{"compound": "Sc₄Ir₃Cd₂", "space_group": "#139", "method": "r2SCAN", "total spin moment [μB per formula unit]": 0.00}
{"compound": "nitrogen dioxide (NO₂)", "space_group": "#166", "method": "r2SCAN+D4", "net moment [μB/formula unit]": 0.00}
{"compound": "CrCoGe", "space_group": "#194", "method": "r2SCAN", "net magnetic moment per f.u. [μ_B]": 0.00}
{"compound": "V₅CoIr₄", "space_group": "#123", "method": "r2SCAN", "magnetic moment [μB per formula unit]": 1.88}
{"compound": "(OF₂)(PF₅)", "space_group": "#12", "method": "r2SCAN+rVV10", "magnetic moment [μB/formula unit]": 0.00}
{"compound": "RbLiO", "space_group": "Pnma", "method": "r2SCAN", "total magnetic moment [μB per formula unit]": 0.00}
{"compound": "CdNi₂", "space_group": "#62", "method": "BEEF-vdW", "magnetic moment [μB per formula unit]": 0.22}
{"compound": "Cs₃V₂F₉", "space_group": "#194", "method": "r2SCAN", "remark": "another spin order may be lower", "magnetic moment per formula unit [μB]": 4.00}
{"compound": "CoAuO₂", "space_group": "#194", "method": "r2SCANh", "net magnetic moment [μB/formula unit]": 0.00}
{"compound": "PbGa₂Te₂Se₂", "space_group": "#66", "method": "r2SCAN+rVV10", "magnetic moment [μB/formula unit]": 0.00}
{"compound": "Hf₃O₄F₄", "space_group": "#65", "method": "HSE06", "magnetic moment [μB per formula unit]": 0.00}
{"compound": "Cs₂UNp₂S₆", "space_group": "#12", "method": "r2SCAN+rVV10", "magnetic moment [μB per formula unit]": 10.00}
{"compound": "PbMoF₆", "space_group": "#149", "method": "PBEsol+SOC", "remark": "another spin order may be lower", "M_tot [μB per formula unit]": 1.99}
{"compound": "Co₂FeSi", "space_group": "#123", "method": "PBEsol", "total magnetic moment per formula unit [μB]": 4.14}
{"compound": "K3Mo10O30", "space_group": "C2/m", "method": "revPBE+D3", "total magnetic moment per formula unit [μB]": 0.00}
{"compound": "CaTa2O6", "space_group": "Pnma", "method": "HSE06", "magnetic moment per formula unit [μB]": 0.00}
{"compound": "Sr₂CeMnO₆", "space_group": "#14", "method": "r2SCAN+U", "net magnetic moment [μB per formula unit]": 0.00}
{"compound": "Mn₃Ru", "space_group": "#63", "method": "r2SCAN", "magnetic moment per formula unit [μB]": 3.90}
{"compound": "Sc₄CoRh", "space_group": "#15", "method": "r2SCAN", "magnetic moment [μB/formula unit]": 0.00}
{"compound": "Co₄Pt₃", "space_group": "#139", "method": "LDA", "magnetic moment [μB/formula unit]": 7.73}
{"compound": "AgAl₃O₅", "space_group": "#187", "method": "r2SCAN", "net moment per formula unit [μB]": 0.00}
{"compound": "Ba₂RuSnO₆", "space_group": "#123", "method": "PBE", "remark": "another spin order may be lower", "magnetic moment [μB/formula unit]": 2.19}
{"compound": "VWS₃Se", "space_group": "#156", "method": "sX-LDA", "remark": "another spin order may be lower", "net magnetic moment [μB/formula unit]": 1.04}
{"compound": "Nb2FeRuAs2", "space_group": "Pm", "method": "r2SCAN", "total magnetic moment per formula unit [μB]": 0.00}